Calculated properties

B27 iron monoboride / GGA-PBE / conventional cell volume 64.22 Å³ / number of formula units Z 4 / volume per atom 8.028 Å³
V2PdO6 (P2/m) / r²SCAN / cell volume (Z = 1) 138.8 Å³
hexagonal dipalladium silicide / HSE / unit cell volume (Z = 3) 125.8 Å³
Al3Ni4Hf (P4/mmm) / MS-B86bl / conventional cell volume 103.5 Å³ / number of atoms in the cell 8 / volume per atom 12.94 Å³